Computed values

r2SCAN predicts that Ag3PtF8 (C222) has a mean Bader charge on silver atoms of 0.97 e, a mean Bader charge on platinum atoms of 2.01 e and a mean Bader charge on fluorine atoms of -0.62 e.
HSE06 with spin–orbit coupling predicts that holes in Sr3BN3 (P4/mmm) has a Seebeck coefficient at 600 K and a carrier concentration of 1e+18 cm⁻³ of 642 μV/K, a Seebeck coefficient at 600 K and a carrier concentration of 1e+19 cm⁻³ of 444 μV/K, a Seebeck coefficient at 600 K and a carrier concentration of 1e+20 cm⁻³ of 251 μV/K and a Seebeck coefficient at 600 K and a carrier concentration of 1e+21 cm⁻³ of 77 μV/K.
PBEsol predicts that CoPdNi2Si4 (Pm) (+3% equibiaxial strain in (001), other strain components zero) has a mean density of states in a window of roughly ±0.2 eV centred on EF of 0.283 states/eV per atom, a ΔE vs. the undeformed cell of 26.83 meV per atom and an average in-plane stress (tensile positive) of 11.16 GPa.
r2SCAN+rVV10 gives GaBi (P2_1/m) a N(EF) of 0.42 per eV per atom.